First-principles data

crystal, symmetry, theory, result
TlAsSe2, P2_1, DFT-r2SCAN, unit cell volume 479.4 Å³; number of atoms in the cell 16; volume per atom 29.96 Å³
SrCaHf2O6, Pmc2_1, SevenNet-l3i5 (machine-learned potential), unit-cell volume 268.3 Å³; number of formula units Z 2; volume per atom 13.42 Å³
Mg2Zn3Al, R-3m, DFT-r2SCAN, cell volume V (hexagonal axes) 299.5 Å³; number of formula units Z 3
TaNbAl6, C2/m, PET-OMat-S (machine-learned potential), cell volume 256.2 Å³; number of formula units Z 2
KBaSr4Ti4V2N12, P4mm, DFT-r2SCAN, volume of the unit cell 349.2 Å³; number of formula units Z 1; volume per atom 14.55 Å³
Cd3SeTe2, Imm2, DFT-r2SCAN, cell volume V (12 atoms) 395.9 Å³
Ba2BiPaO6, Fm-3m, DFT-r2SCAN, conventional cell volume (40 atoms) 716.0 Å³
NiAgCu2, R-3m, EAM (force field), volume of the unit cell (hexagonal axes) 160.4 Å³; number of atoms in the cell 12
KGdCuWO6, P21, DFT-r2SCAN, cell volume V (20 atoms) 262.8 Å³; volume per atom 13.14 Å³
Y2Cu7In3, P2/m, DFT-r2SCAN, unit cell volume (12 atoms) 206.5 Å³; volume per atom 17.21 Å³
Ag3AuCd2O8, P-1, MACE-MPA-0 (machine-learned potential), volume of the conventional unit cell 183.5 Å³; number of atoms in the cell 14
In3As2Sb, P-3m1, DFT-r2SCAN, unit cell volume (6 atoms) 148.5 Å³; volume per atom 24.75 Å³
Sc3GaN, Pm-3m, PET-OMAD-S (machine-learned potential), volume of the conventional unit cell 81.53 Å³; number of formula units Z 1; volume per atom 16.31 Å³
Ta2In2C, P-3m1, DFT-r2SCAN, unit cell volume (5 atoms) 86.70 Å³
Rb2MnOF4, P4/mmm, r2SCAN+U, volume of the conventional unit cell 141.1 Å³; number of atoms in the cell 8; volume per atom 17.64 Å³
Ca14Si19, R-3c, DFT-r2SCAN, "cell volume V (hexagonal axes, 198 atoms) 4433 Å³"
NaZrS2, R-3m, DFT-HSE06, unit cell volume (hexagonal axes) 235.9 Å³; number of formula units Z 3; volume per atom 19.66 Å³
NiMnSSe, R3m, DFT-PBEsol, unit cell volume (hexagonal axes) 175.9 Å³; number of atoms in the cell 12; volume per atom 14.66 Å³
Ba4ZnIn, P4/mmm, PET-MAD-S 1.6 (machine-learned potential), unit cell volume (Z = 1) 271.1 Å³
gamma-Ge2SiN4, -, DFT-r2SCAN, unit-cell volume (56 atoms) 522.9 Å³
CsRaBiTeO6, P4_2/mmc, DFT-PBEsol, cell volume V 317.8 Å³; number of atoms in the cell 20
copper zinc tin sulphide (Cu2ZnSnS4), Pmn2_1, PET-OMat-S+D3(BJ) (machine-learned potential), cell volume (Z = 2) 312.5 Å³
Co3Ni2AgSb6, R-3, DFT-r2SCAN, volume of the unit cell (hexagonal axes) 641.7 Å³; number of formula units Z 3
Na3NiFe2O6, C2/m, r2SCAN+U, unit-cell volume 249.1 Å³; number of formula units Z 2